Computed values

V3NbAl2N2 (space group P3m1) was studied in DFT (r2SCAN), where its unit cell volume equals 97.17 Å³ and its number of atoms in the cell equals 8.
Within SevenNet-0 (machine-learned potential), rhombohedral CoPt2NiSi2 (space group R3m, no. 160) (remark: doubtful: it relaxed to a cell whose proportions differ from the given one's by over 8%) is found to have a unit-cell volume (hexagonal axes, Z = 3) of 250.2 Å³ and a volume per atom of 13.90 Å³.